{"formula": "X2-LSO", "xc": "r2SCAN+rVV10", "volume of the conventional unit cell [Å³]": 807.7, "number of formula units Z": 8, "volume per atom [Å³]": 12.62}
{"formula": "HfTi3N4", "sg": "I4/mmm, no. 139", "xc": "PBEsol", "volume of the conventional unit cell [Å³]": 158.5, "number of formula units Z": 2}
{"formula": "CaCeI6", "sg": "C2/c, no. 15", "xc": "r2SCAN+rVV10", "volume of the conventional unit cell [Å³]": 1389, "number of atoms in the cell": 32}
{"formula": "rhombohedral Ba2BiSbO6", "xc": "HISS", "volume of the conventional unit cell (hexagonal axes) [Å³]": 461.8, "number of formula units Z": 3}
{"formula": "calcite-type strontium carbonate", "xc": "PBEsol", "volume of the conventional unit cell (hexagonal axes) [Å³]": 428.7, "number of formula units Z": 6}
{"formula": "NiAg2Cu4", "sg": "I4mm, no. 107", "xc": "MACE-MPA-0 (machine-learned potential)", "volume of the conventional unit cell [Å³]": 190.4, "number of formula units Z": 2, "volume per atom [Å³]": 13.60}
{"formula": "CaEu2La3Zn3In3", "sg": "Imm2, no. 44", "xc": "HSE12s", "volume of the conventional unit cell [Å³]": 715.6, "number of atoms in the cell": 24, "volume per atom [Å³]": 29.82}
{"formula": "Ti2WPdSi4", "sg": "Pm", "xc": "MACE-MPA-0 (machine-learned potential)", "remark": "doubtful: it relaxed to a cell whose proportions differ from the given one's by over 8%", "volume of the conventional unit cell (Z = 1) [Å³]": 116.3}
{"formula": "SrCa3SiGe", "sg": "Pm, no. 6", "xc": "PET-OMat-S+D3(BJ) (machine-learned potential)", "volume of the conventional unit cell [Å³]": 336.2, "number of formula units Z": 2, "volume per atom [Å³]": 28.02}
{"formula": "Li3HoBi2S6", "sg": "C2/m", "xc": "r2SCAN", "volume of the conventional unit cell [Å³]": 506.4, "number of atoms in the cell": 24}
{"formula": "ScTeBr", "sg": "Pmmn", "xc": "r2SCAN", "volume of the conventional unit cell [Å³]": 190.4, "number of formula units Z": 2}
{"formula": "rhombohedral bismuth selenide", "xc": "SevenNet-l3i5+D3(BJ) (machine-learned potential)", "volume of the conventional unit cell (hexagonal axes, Z = 3) [Å³]": 423.9}
{"formula": "Ag2CdSnSeS3", "sg": "Pc", "xc": "r2SCAN+rVV10", "volume of the conventional unit cell [Å³]": 399.7, "number of atoms in the cell": 16}
{"formula": "SrLa3MgAlO8", "sg": "Amm2, no. 38", "xc": "r2SCAN", "volume of the conventional unit cell [Å³]": 368.2, "number of atoms in the cell": 28}
{"formula": "TiPtSi", "sg": "F-43m", "xc": "LAK", "volume of the conventional unit cell [Å³]": 205.8, "number of atoms in the cell": 12}
{"formula": "TaGeAs", "sg": "I4mm, no. 107", "xc": "LDA", "volume of the conventional unit cell [Å³]": 95.16, "number of atoms in the cell": 6, "volume per atom [Å³]": 15.86}
{"formula": "SrFeF6", "sg": "C2/m, no. 12", "xc": "r2SCAN+U", "volume of the conventional unit cell [Å³]": 205.6, "number of atoms in the cell": 16}
{"formula": "ZrPt8", "sg": "I4/mmm, no. 139", "xc": "EAM (force field)", "volume of the conventional unit cell [Å³]": 287.7, "number of formula units Z": 2}
{"formula": "AuHSe", "sg": "P-1", "xc": "vdW-DF-C09", "volume of the conventional unit cell [Å³]": 119.7, "number of formula units Z": 2}
{"formula": "CuNbO3", "sg": "P2_1/c, no. 14", "xc": "r2SCAN", "volume of the conventional unit cell [Å³]": 221.4, "number of atoms in the cell": 20}
{"formula": "Ag2CuSn", "sg": "Pmmn, no. 59", "xc": "r2SCAN", "volume of the conventional unit cell (8 atoms) [Å³]": 138.5}
{"formula": "GaV2O5", "sg": "C2/c, no. 15", "xc": "r2SCAN+U", "volume of the conventional unit cell (32 atoms) [Å³]": 379.5}
{"formula": "antifluorite sodium oxide", "xc": "r2SCAN", "volume of the conventional unit cell (Z = 4) [Å³]": 166.1}
{"formula": "Pb2SSe", "sg": "R-3m, no. 166", "xc": "PBE", "volume of the conventional unit cell (hexagonal axes) [Å³]": 341.7, "number of atoms in the cell": 12}
{"formula": "ZnSi2PN5", "sg": "Cm, no. 8", "xc": "r2SCAN", "volume of the conventional unit cell (18 atoms) [Å³]": 193.0, "volume per atom [Å³]": 10.72}
{"formula": "C6H4F4Br2N2", "sg": "P-1, no. 2", "xc": "rVV10", "volume of the conventional unit cell (Z = 1) [Å³]": 236.9}
{"formula": "Ga2TeS4", "sg": "C2/m", "xc": "LDA", "volume of the conventional unit cell [Å³]": 306.2, "number of formula units Z": 2}
{"formula": "DySI", "sg": "Pmmn, no. 59", "xc": "rVV10", "remark": "not the ground state", "volume of the conventional unit cell (Z = 2) [Å³]": 203.8, "volume per atom [Å³]": 33.97}
{"formula": "In32AsP31", "sg": "P-43m, no. 215", "xc": "r2SCAN+rVV10", "volume of the conventional unit cell [Å³]": 1636, "number of formula units Z": 1}
{"formula": "YLuCl2Br4", "sg": "C2, no. 5", "xc": "SevenNet-l3i5+D3(BJ) (machine-learned potential)", "volume of the conventional unit cell [Å³]": 518.0, "number of formula units Z": 2, "volume per atom [Å³]": 32.37}
{"formula": "Zr2Pt2InSb", "sg": "I-42d", "xc": "PBE", "volume of the conventional unit cell [Å³]": 528.2, "number of atoms in the cell": 24}
{"formula": "Na2Cu2ThS4", "sg": "C2/m, no. 12", "xc": "r2SCAN", "volume of the conventional unit cell [Å³]": 376.7, "number of formula units Z": 2}